Calculated properties

r²SCAN gives Ag1 In3 La3 (C2/m, monoclinic) a cell volume of 849.8 Å³ and a number of atoms in the cell of 28.

GGA-PBEsol predicts that Cd3 Mg1 O5 Zn1 (Cm, monoclinic) has a cell volume of 284.1 Å³, a number of formula units Z of 2 and a volume per atom of 14.20 Å³.